First-principles data

monoclinic FrCr5Se8 (space group C2/m, #12) by r2SCAN -> effective mass of electrons 1.30 m_0
hexagonal LaCuO2 (space group P63/mmc, #194) by PBEsol -> effective mass of electrons 0.86 m_0
monoclinic Pb4CdS2Te3 (space group Cm, #8), at 1 gigapascals by PBEsol (remark: doubtful: the gap is so narrow that the bands may be inverted) -> effective mass of electrons 0.19 m_0
Fe3Ga2Si3 (space group P-1) by r2SCAN -> effective mass of electrons 5.20 m_0
monoclinic Na3AlTe3 (space group P21/c, #14) by r²SCAN+rVV10 -> effective mass of electrons 1.00 m_0
monoclinic Tl2HgF8 (space group C2/m, #12) by r2SCAN -> effective mass of electrons 0.40 m_0
rhombohedral Sc2LiCuO4 (space group R-3m, #166), superlattice period 1 + 1 by LDA (remark: doubtful) -> effective mass of electrons 0.99 m_0
orthorhombic CsRb3P2Br10 (space group Pmm2, #25), at 1.5 gigapascals by optB88-vdW (remark: doubtful) -> effective mass of electrons 0.57 m_0
monoclinic AsSe (arsenic monoselenide) (space group P21/c, #14), at 2 gigapascals by r²SCAN+D3(BJ) -> effective mass of electrons 0.52 m_0
SrGaSiH (space group P3m1), +1.2% biaxial strain in the (10-10) plane by PBEsol (remark: doubtful: the gap is so narrow that the bands may be inverted) -> effective mass of electrons 0.28 m_0
Dy2GeAt2 (space group R-3m) by r²SCAN+rVV10 -> effective mass of electrons 0.35 m_0
Fe2AlO4 (space group I-4m2) by r²SCAN+U -> effective mass of electrons 1.90 m_0
monoclinic CaZnP2O7 (space group P21/c, #14) by r2SCAN -> effective mass of electrons 0.53 m_0
orthorhombic Cs3RbNi2O4 (space group Amm2, #38) by PBEsol -> effective mass of electrons 4.18 m_0
trigonal Ga3Se2S (space group P3m1, #156) by PBEsol+D3(BJ) (remark: doubtful) -> effective mass of electrons 0.14 m_0
monoclinic K2SiSe3 (space group C2/m, #12) by r²SCAN+rVV10 -> effective mass of electrons 0.80 m_0
monoclinic MgMnV2O6 (space group Cm, #8) by r²SCAN+U -> effective mass of electrons 22.00 m_0
Be4MnSe5 (space group I-4) by r2SCAN -> effective mass of electrons 1.00 m_0
monoclinic Zn2CrSbO6 (space group P21/m, #11) by r²SCAN+U -> effective mass of electrons 0.36 m_0
orthorhombic Li7Ba2CuN4 (space group Imm2, #44) by r2SCAN -> effective mass of electrons 0.58 m_0
monoclinic MnOsSb2O6 (space group P21/c, #14) by r²SCAN+U -> effective mass of electrons 2.30 m_0
hexagonal BaAlBO3F2 (space group P63/m, #176) by HSE06 -> effective mass of electrons 0.45 m_0
monoclinic Pr5As2O10Cl (space group C2/m, #12) by r2SCAN -> effective mass of electrons 0.83 m_0
tetragonal CaZnAsF (space group P4/nmm, #129) by r2SCAN -> effective mass of electrons 0.27 m_0